Computed values

In2Al2PSb3 (space group R3m, no. 160) | PET-OMAD-S (machine-learned potential) | volume of the conventional unit cell (hexagonal axes) 702.3 Å³ | number of formula units Z 3
ordered ZnSe0.5Te0.5 (space group Pmc2_1, no. 26) | PET-OMat-S (machine-learned potential) | unit cell volume (8 atoms) 212.2 Å³
Ni10InSn5 (space group Immm, no. 71) | GGA-PBEsol | unit-cell volume (32 atoms) 444.1 Å³
CuAgIn4 (space group P4/mmm) | SevenNet-l3i5 (machine-learned potential) | unit cell volume (Z = 1) 142.6 Å³